At the PBE level, PbHfSr2O6 (Fm-3m, cubic) shows a unit cell volume (Z = 4) of 596.3 Å³. At the r²SCAN level, Zn7CdO8 (P3m1, trigonal) shows a volume of the unit cell of 198.2 Å³ and a number of formula units Z of 1. According to r2SCAN+U, Cs2TlNiO4 (I-4) has a conventional cell volume of 316.0 Å³ and a number of formula units Z of 2. According to rVV10, SrPb2O2Cl2 (C2/m) has a cell volume (14 atoms) of 342.7 Å³ and a volume per atom of 24.48 Å³. According to HSE06, Ir2Ti6AgSr7O24 (P1, triclinic) has a volume of the conventional unit cell (Z = 1) of 473.2 Å³. At the PET-OMAD-S (machine-learned potential) level, BiSn2Ag12Sb (I4/mmm, tetragonal) shows a unit-cell volume (Z = 2) of 595.7 Å³. At the MACE-MPA-0 (machine-learned potential) level, TiO2 (Fd-3m, cubic) shows a cell volume V of 596.9 Å³, a number of formula units Z of 8 and a volume per atom of 24.87 Å³. According to SevenNet-0 (machine-learned potential), NiCo (R-3m, rhombohedral) has a conventional cell volume (hexagonal axes, Z = 3) of 64.59 Å³. At the PBE level, HgCl2 (Pnma) (remark: it relaxed far from the starting structure) shows a unit cell volume (Z = 4) of 408.0 Å³. At the r²SCAN level, Cr3Si-type Nb3Sb shows a volume of the unit cell of 147.3 Å³ and a number of atoms in the cell of 8. At the PET-OMAD-S (machine-learned potential) level, InN (F-43m, cubic) shows a unit cell volume (Z = 4) of 124.3 Å³. According to PBEsol, Cu4Co2Ni5 (Cm, monoclinic) has a unit-cell volume of 235.8 Å³, a number of atoms in the cell of 22 and a volume per atom of 10.72 Å³. According to PBEsol, Ga2Tc2MoGe4 (I4mm, tetragonal) has a unit-cell volume of 259.4 Å³ and a number of atoms in the cell of 18. According to r²SCAN, Al2MgSe4 (I-42m, tetragonal) has a unit cell volume of 353.1 Å³ and a number of atoms in the cell of 14. According to PET-OMAD-S (machine-learned potential), CsGeIBr2 (P4/mmm, tetragonal) has a unit cell volume (5 atoms) of 175.2 Å³. According to GFN1-xTB (tight binding), Ge3Si (R3m, rhombohedral) has a unit cell volume (hexagonal axes) of 284.8 Å³ and a number of formula units Z of 3. At the Stillinger-Weber (force field) level, HgCd2S2Se (Imm2, orthorhombic) shows a conventional cell volume of 310.4 Å³ and a number of atoms in the cell of 12. At the PBEsol+U level, ZrSiO4 (F-43m, cubic) shows a cell volume (24 atoms) of 560.2 Å³. At the PBEsol level, rock-salt CaO shows a conventional cell volume (8 atoms) of 108.4 Å³ and a volume per atom of 13.55 Å³. According to r²SCAN, Y4SnC2Bi (P-6m2, hexagonal) has a cell volume (Z = 1) of 181.2 Å³ and a volume per atom of 22.65 Å³. According to rVV10, C2H8N2 (P2_1/c, monoclinic) has a volume of the unit cell of 166.7 Å³, a number of formula units Z of 2 and a volume per atom of 6.945 Å³. At the HSE06+D3(BJ) level, Ti3S4Te2 (P3m1, trigonal) shows a unit-cell volume (Z = 1) of 180.9 Å³ and a volume per atom of 20.10 Å³. At the vdW-DF3-opt2 level, Na2CdGeS4 (I-42m) shows a cell volume (Z = 2) of 399.7 Å³. According to r2SCAN+U, Ti3Rb4F13 (I-4, tetragonal) has a unit cell volume (Z = 2) of 684.4 Å³.